DFT results

Mg3Y3PtSi2 [P-62m] | GAM | volume of the unit cell: 188.3 Å³ | number of atoms in the cell: 9
PbSi5C5Sn [Pm] | SevenNet-l3i5 (machine-learned potential) | volume of the unit cell: 177.0 Å³ | number of formula units Z: 1 | volume per atom: 14.75 Å³
Rb2CuRhBr6 [C2/m] | r2SCAN+rVV10 | volume of the unit cell: 537.2 Å³ | number of formula units Z: 2
sulvanite (Cu3VS4) | PBE+U | volume of the unit cell: 161.4 Å³ | number of atoms in the cell: 8
CaCN2 [R-3m] | DFT (r2SCAN) | volume of the unit cell (hexagonal axes): 174.5 Å³ | number of formula units Z: 3 | volume per atom: 14.54 Å³
Y3Pt5Se [Pmmn] | DFT (r2SCAN) | volume of the unit cell (Z = 2): 354.2 Å³ | volume per atom: 19.68 Å³
GeO2 [C2/m] | rigid-ion Morse (force field) | volume of the unit cell (18 atoms): 178.2 Å³ | volume per atom: 9.898 Å³
HfZrO4 [Pmmn] | MACE-MPA-0 (machine-learned potential) | volume of the unit cell: 138.3 Å³ | number of atoms in the cell: 12
Ti3VC2As2 [P3m1] | DFT-PBEsol | volume of the unit cell (8 atoms): 100.3 Å³
ZnGa3Sb3Te [Pmm2] | DFT (r2SCAN) | volume of the unit cell: 230.7 Å³ | number of atoms in the cell: 8
Nb5V2 [R-3m] | DFT (r2SCAN) | volume of the unit cell (hexagonal axes): 350.8 Å³ | number of atoms in the cell: 21
Sc2Ge2O5 [P-3m1] | rev-vdW-DF2 | volume of the unit cell (9 atoms): 117.8 Å³ | volume per atom: 13.09 Å³
YScZn6 [P4/mmm] | WC | volume of the unit cell (8 atoms): 132.4 Å³
InGaS2 [R3m] | MACE-MPA-0+D3(BJ) (machine-learned potential) | volume of the unit cell (hexagonal axes): 289.9 Å³ | number of atoms in the cell: 12
FeCoPtPdNi8 [Pm] | EAM (force field) | volume of the unit cell (Z = 1): 138.2 Å³
Ba2ZrTiO6 [P4/mmm] | MACE-MPA-0+D3(BJ) (machine-learned potential) | volume of the unit cell (10 atoms): 140.5 Å³
Y2TeSe2 [C2/m] | hybrid DFT (HSE06) | volume of the unit cell (20 atoms): 620.4 Å³
Zn4TeSe3 [R3m] | DFT-PBEsol | volume of the unit cell (hexagonal axes, 24 atoms): 569.0 Å³
GaSiBO5 [C2/c] | DFT (r2SCAN) | volume of the unit cell: 743.0 Å³ | number of formula units Z: 8
Al2GeTe [I-42d] | DFT (r2SCAN) | volume of the unit cell: 427.8 Å³ | number of formula units Z: 4
Ba2HfTiO6 [Fm-3m] | DFT-PBEsol (remark: doubtful: the cells may differ in a second way, such as a distortion that only some of them made, so their differences needn't come from the stated change) | volume of the unit cell (40 atoms): 535.5 Å³
La2CoHfO6 [P21/c] | r2SCAN+U | volume of the unit cell (20 atoms): 265.2 Å³
Sr7Bi2Sn23O32 [P1] | DFT (r2SCAN) | volume of the unit cell (64 atoms): 1204 Å³
Ta2TiN3 [P63/mmc] | hybrid DFT (HSE06) | volume of the unit cell (12 atoms): 123.9 Å³ | volume per atom: 10.32 Å³